First-principles data

Q: What does r2SCAN+rVV10 give for monoclinic RbSnICl$_2$ in P2$_1$/m, No. 11?
A: The a-axis hole mass m$_h$,a is 0.19 m₀, the hole mass along the b-axis is 10 m₀ and the hole effective mass m$_h$* normal to the (001) plane is 34 m₀.

Q: What does r²SCAN give for Fr2ZnF4 in I4/mmm?
A: The in-plane (ab) hole effective mass is 3.0 m₀.